DFT results

According to r2SCAN, Sc4AuZn3 (P4/mmm) has a bandwidth of hyperbolic dispersion of 0.00 eV and a ⟨ε2^inter⟩ (800–2500 nm) of 21.

According to r2SCAN, Pt4Sn5 (P63/mmc) has a bandwidth of hyperbolic dispersion of 0.00 eV and a ⟨ε2^inter⟩ (800–2500 nm) of 32.

According to r2SCAN, TmCuGe (thulium copper germanide) (P6₃/mmc, no. 194) has a bandwidth of hyperbolic dispersion of 0.21 eV and a ⟨ε2^inter⟩ (800–2500 nm) of 27.

According to r2SCAN, intermetallic La₂Cu₂Ga (Immm, no. 71) has a bandwidth of hyperbolic dispersion of 0.00 eV and a ⟨ε2^inter⟩ (800–2500 nm) of 42.

At the r2SCAN level, intermetallic LaAu₆Zn₆ (Immm, no. 71) shows a bandwidth of hyperbolic dispersion of 0.00 eV and a ⟨ε2^inter⟩ (800–2500 nm) of 61.

According to r2SCAN, Pd₄AuB (palladium gold boride) (C2/c, no. 15) has a bandwidth of hyperbolic dispersion of 0.00 eV and a ⟨ε2^inter⟩ (800–2500 nm) of 35.

According to r2SCAN, intermetallic Nb₂PtAu (Cmmm, no. 65) has a bandwidth of hyperbolic dispersion of 0.00 eV and a ⟨ε2^inter⟩ (800–2500 nm) of 42.

At the r2SCAN level, intermetallic BaPt₄Al₆ (P6̄m2, no. 187) shows a bandwidth of hyperbolic dispersion of 0.00 eV and a ⟨ε2^inter⟩ (800–2500 nm) of 50.

According to r2SCAN, Ca4Zn3 (R-3m) has a bandwidth of hyperbolic dispersion of 0.00 eV and a ⟨ε2^inter⟩ (800–2500 nm) of 49.

According to r2SCAN, BaRh₄P₂ (barium rhodium phosphide) (P4₂/mnm, no. 136) has a bandwidth of hyperbolic dispersion of 0.00 eV and a ⟨ε2^inter⟩ (800–2500 nm) of 35.

According to r2SCAN, LaCu₂GaSi (lanthanum copper gallium silicide) (I4mm, no. 107) has a bandwidth of hyperbolic dispersion of 0.00 eV and a ⟨ε2^inter⟩ (800–2500 nm) of 19.

According to r2SCAN+rVV10, intermetallic YIn₂Bi (P4/mmm, no. 123) has a bandwidth of hyperbolic dispersion of 0.00 eV and a ⟨ε2^inter⟩ (800–2500 nm) of 44.